{"formula": "monoclinic Mg₄CdHg₅S₂Se₈", "sg": "Pm", "xc": "r²SCAN", "volume of the unit cell (20 atoms) [Å³]": 548.1}
{"formula": "V2Ni5Pd", "sg": "I4/mmm", "xc": "GGA-PBEsol", "unit cell volume [Å³]": 183.3, "number of atoms in the cell": 16}
{"formula": "cubic Fe₃Si", "sg": "Fm-3m", "xc": "rMS-RPBEl", "unit cell volume (16 atoms) [Å³]": 172.6, "volume per atom [Å³]": 10.79}
{"formula": "monoclinic Sr₄BiSbBr₂", "sg": "P2₁/m", "xc": "MACE-MPA-0 (machine-learned potential)", "volume of the unit cell [Å³]": 618.7, "number of atoms in the cell": 16}
{"formula": "orthorhombic InGaAsSb", "sg": "Pmm2", "xc": "LDA", "unit-cell volume [Å³]": 110.9, "number of formula units Z": 1}
{"formula": "rhombohedral KFeO₃", "sg": "R3", "xc": "r²SCAN", "unit cell volume (hexagonal axes) [Å³]": 390.6, "number of formula units Z": 6}
{"formula": "monoclinic SiGeCO₆", "sg": "P2", "xc": "GGA-PBE", "unit cell volume [Å³]": 112.5, "number of atoms in the cell": 9}
{"formula": "CuMn2O3", "sg": "Cm", "xc": "r2SCAN+U", "unit cell volume [Å³]": 146.8, "number of atoms in the cell": 12, "volume per atom [Å³]": 12.23}